[r2SCAN] LaNRu2Sb [Cmcm, orthorhombic]: volume-normalised absorption cross-section of a small spherical particle in water over 400–700 nm = 13 μm²/μm³, volume-normalised absorption cross-section of a small spherical particle in water over 700–1350 nm = 4.9 μm²/μm³
[r2SCAN with HSE06 band edges] Ag2S3Te [Cc, monoclinic], Cl_S, at (0.26, 0.46, 0.68), Wyckoff 4a: number of unpaired electrons (q = +1) = 0.00, number of unpaired electrons (q = 0) = 1, number of unpaired electrons (q = -1) = 0.00
[HSE06] C8H16Ba2O14 [P-1, triclinic]: theoretical bandgap = 6.3 eV
[r2SCAN] In5PdY [P4/mmm, tetragonal]: compression modulus = 71 GPa
[r2SCAN] MnSnSb [Fmmm], (111) surface, ending in Sn over Mn: electron work function = 4.2 eV
[r2SCAN] BiKLaNaO5 [P4/nmm, tetragonal]: electric field gradient V_zz at Bi = -3.90 ×10²¹ V/m², η_Q(Bi) = 0.00, magnitude of C_Q(Bi) = 39.8 MHz, highest-frequency Bi NQR line = 6.64 MHz
[r2SCAN] Li5AuO4 [C2/m]: linear pressure coefficient of E_g = 20.8 meV/GPa, theoretical band-gap deformation potential dE_g/d ln V = -1.73 eV, theoretical V(∂E_g^dir/∂V) = -1.73 eV, bulk modulus (K) = 83.2 GPa
[r2SCANh] CdInSbTe [R3m, rhombohedral]: theoretical direct band gap = 0.894 eV
[HSE06] CoIr2Zn [I-4m2, tetragonal]: theoretical bandgap = 0.0 eV
[r2SCAN with HSE06 band edges] BiGaO6Te [P312, trigonal], V_Bi, in the growth environment that most promotes this defect: formation energy ΔE_f with the Fermi level at the center of the bandgap = 2.92 eV
[r2SCAN] Sc2AgSi3 [Fmmm]: Re ε_r at 633 nm wavelength = 3.5, dielectric loss factor ε″ at 633 nm wavelength = 22
[r2SCAN and PBEsol+U] Er3BeCrS7 [P63]: highest polar LO phonon frequency = 554 cm^-1